According to r2SCAN, MgZrAuIn (Pmmm) has a reflectance at 450 nm of 39 %, a reflectance at 550 nm of 44 %, a reflectance at 633 nm of 48 % and a reflectance at 650 nm of 49 %.
At the r2SCAN level, monoclinic Ir1 Mg2 Si2 (No. 12) shows a reflectance at 450 nm of 46 %, a reflectance at 550 nm of 46 %, a reflectance at 633 nm of 46 % and a reflectance at 650 nm of 47 %.